Calculated properties

According to PBEsol, harmonic, trigonal Li3Sb2Sc (P-3m1, no. 164) (element: Sb) has a PBEsol first phonon gap edge ratio (upper/lower, 1 if gapless) of 1.11, a PBEsol zero-point energy of 41.0 meV atom⁻¹, a vibrational contribution to the entropy at T = 298 K from DFT-PBEsol of 176.4 J/(mol K), a PBEsol antimony phonon band center of 103 cm-1, a PBEsol ⟨F⟩ of Sb of 96 N/m and a Sb RMS thermal displacement per Cartesian direction at 0 K from PBEsol of 0.0395 Å.
At the PBEsol, harmonic level, tetragonal BiCa2H2 (I4/mmm, no. 139) (element: Bi) shows a PBEsol first phonon gap edge ratio (upper/lower, 1 if gapless) of 3.56, a PBEsol zero-point energy of 83.6 meV atom⁻¹, a vibrational contribution to the entropy at T = 298 K from DFT-PBEsol of 122.5 J/(mol K), a vibrational heat capacity at 298 K from PBEsol harmonic phonon calculations of 84.0 J/(mol K), a PBEsol bismuth phonon band center of 66 cm-1 and a Bi RMS thermal displacement per Cartesian direction at 298 K from PBEsol of 0.104 Å.
At the PBEsol, harmonic level, trigonal Ag2BaS2 (P-3m1, no. 164) (element: Ag) shows a PBEsol first phonon gap edge ratio (upper/lower, 1 if gapless) of 1.37, a PBEsol zero-point energy of 24.2 meV atom⁻¹, a vibrational contribution to the entropy at T = 298 K from DFT-PBEsol of 209.0 J/(mol K), a PBEsol silver phonon band center of 67 cm-1, a PBEsol ⟨F⟩ of Ag of 35 N/m and an Ag RMS thermal displacement per Cartesian direction at 0 K from PBEsol of 0.0512 Å.
According to PBEsol, harmonic, stannite Cu2CdSiTe4 (I-42m) (element: Cu) has a PBEsol first phonon gap edge ratio (upper/lower, 1 if gapless) of 1.7, a PBEsol zero-point energy of 26.0 meV atom⁻¹, a vibrational contribution to the entropy at T = 298 K from DFT-PBEsol of 323.2 J/(mol K), a PBEsol copper phonon band center of 131 cm-1, a PBEsol ⟨F⟩ of Cu of 76 N/m and a Cu RMS thermal displacement per Cartesian direction at 0 K from PBEsol of 0.0522 Å.
According to PBEsol, harmonic, HfAuAl (P63mc) (element: Au) has a PBEsol first phonon gap edge ratio (upper/lower, 1 if gapless) of 1.64, a PBEsol zero-point energy of 31.1 meV atom⁻¹, a vibrational contribution to the entropy at T = 298 K from DFT-PBEsol of 106.2 J/(mol K), a PBEsol gold phonon band center of 101 cm-1, a PBEsol ⟨F⟩ of Au of 140 N/m and an Au RMS thermal displacement per Cartesian direction at 0 K from PBEsol of 0.031 Å.
At the PBEsol, harmonic level, trigonal BiCdHSr (P3m1, no. 156) (element: Sr) shows a PBEsol first phonon gap edge ratio (upper/lower, 1 if gapless) of 1.25, a PBEsol zero-point energy of 46.6 meV atom⁻¹, a vibrational contribution to the entropy at T = 298 K from DFT-PBEsol of 157.2 J/(mol K), a PBEsol strontium phonon band center of 85 cm-1, a PBEsol ⟨F⟩ of Sr of 42 N/m and a Sr RMS thermal displacement per Cartesian direction at 0 K from PBEsol of 0.0519 Å.
At the PBEsol, harmonic level, LiIrSb (P4/nmm) (element: Sb) shows a PBEsol first phonon gap edge ratio (upper/lower, 1 if gapless) of 1.15, a PBEsol zero-point energy of 36.6 meV atom⁻¹, a vibrational contribution to the entropy at T = 298 K from DFT-PBEsol of 96.6 J/(mol K), a vibrational heat capacity at 298 K from PBEsol harmonic phonon calculations of 68.1 J/(mol K), a PBEsol antimony phonon band center of 138 cm-1 and a Sb RMS thermal displacement per Cartesian direction at 298 K from PBEsol of 0.093 Å.
At the PBEsol, harmonic level, Hf2ZrTiH4 (Cmmm) (element: H) shows a PBEsol first phonon gap edge ratio (upper/lower, 1 if gapless) of 4.16, a PBEsol zero-point energy of 133.0 meV atom⁻¹, a vibrational contribution to the entropy at T = 298 K from DFT-PBEsol of 155.2 J/(mol K), a PBEsol hydrogen phonon band center of 1289 cm-1 and a PBEsol ⟨F⟩ of H of 99 N/m.